{"compound": "Li4GeO4 (lithium orthogermanate)", "space_group": "No. 63", "method": "r²SCAN", "volumetric mass density [g/cc]": 3.19, "E_hull (compound itself excluded from the hull) [meV atom⁻¹]": -32, "cohesive energy per atom [eV per atom]": 4.54}
{"compound": "CaMg3Zn2P4", "space_group": "No. 164", "method": "r²SCAN", "volumetric mass density [g/cc]": 3.16, "E_hull (compound itself excluded from the hull) [meV atom⁻¹]": 38, "cohesive energy per atom [eV per atom]": 3.17}
{"compound": "Mn3V2WO9", "space_group": "P63cm", "method": "r²SCAN", "volumetric mass density [g/cc]": 6.08, "cohesive energy per atom [eV per atom]": 5.78}
{"compound": "OsAsP", "space_group": "No. 31", "method": "r²SCAN", "volumetric mass density [g/cc]": 10.31, "E_hull (compound itself excluded from the hull) [meV atom⁻¹]": 3, "cohesive energy per atom [eV per atom]": 5.23}
{"compound": "InTeCl", "space_group": "P21/c", "method": "r²SCAN+rVV10", "volumetric mass density [g/cc]": 4.88, "E_hull (compound itself excluded from the hull) [meV atom⁻¹]": 11, "cohesive energy per atom [eV per atom]": 3.00}
{"compound": "Sn4P3S", "space_group": "Pm-3m", "method": "GGA-PBEsol", "volumetric mass density [g/cc]": 5.81, "total DOS at the Fermi energy [per eV per atom]": 0.45}
{"compound": "Li8Hg", "space_group": "P-31m", "method": "r²SCAN", "volumetric mass density [g/cc]": 2.51, "E_hull (compound itself excluded from the hull) [meV atom⁻¹]": 4, "cohesive energy per atom [eV per atom]": 1.58, "total DOS at the Fermi energy [per eV per atom]": 0.39}
{"compound": "SrAgSn", "space_group": "P63/mmc", "method": "r²SCAN", "volumetric mass density [g/cc]": 6.02, "cohesive energy per atom [eV per atom]": 3.15, "total DOS at the Fermi energy [per eV per atom]": 0.51}
{"compound": "antifluorite dirubidium oxide", "method": "GGA-PBE", "volumetric mass density [g/cc]": 3.83, "cohesive energy per atom [eV per atom]": 2.45, "measured": "density 4.05 g/cm³ (fluorite, X-ray), cohesive energy 177.8 kcal/mol"}
{"compound": "CuFe3Ti4O12", "space_group": "No. 204", "method": "r²SCAN+U", "volumetric mass density [g/cc]": 4.95, "E_hull (compound itself excluded from the hull) [meV atom⁻¹]": 156}
{"compound": "Pb2(BO3)Br", "space_group": "No. 150", "method": "r²SCAN", "volumetric mass density [g/cc]": 6.27, "E_hull (compound itself excluded from the hull) [meV atom⁻¹]": -24, "cohesive energy per atom [eV per atom]": 4.88}
{"compound": "KAcSiSe4", "space_group": "P21", "method": "r²SCAN+rVV10", "volumetric mass density [g/cc]": 4.89, "E_hull (compound itself excluded from the hull) [meV atom⁻¹]": -45, "cohesive energy per atom [eV per atom]": 4.43}
{"compound": "Nb2ReAu2", "space_group": "No. 139", "method": "r²SCAN", "volumetric mass density [g/cc]": 15.07, "cohesive energy per atom [eV per atom]": 5.61, "total DOS at the Fermi energy [per eV per atom]": 0.39}
{"compound": "CdI2-type vanadium(II) iodide", "method": "r²SCAN", "volumetric mass density [g/cc]": 4.95, "cohesive energy per atom [eV per atom]": 3.26, "measured": "density 5.25 g/cm³ (X-ray density), cohesive energy 3.4 eV per atom (heats of formation)"}
{"compound": "ThTc2Si2", "space_group": "No. 139", "method": "GGA-PBE", "volumetric mass density [g/cc]": 8.99, "E_hull (compound itself excluded from the hull) [meV atom⁻¹]": 7, "cohesive energy per atom [eV per atom]": 6.50, "total DOS at the Fermi energy [per eV per atom]": 1.01}
{"compound": "Nb3Co4Si4", "space_group": "No. 71", "method": "GGA-PBE", "volumetric mass density [g/cc]": 7.20, "E_hull (compound itself excluded from the hull) [meV atom⁻¹]": 71, "cohesive energy per atom [eV per atom]": 6.04, "total DOS at the Fermi energy [per eV per atom]": 0.56}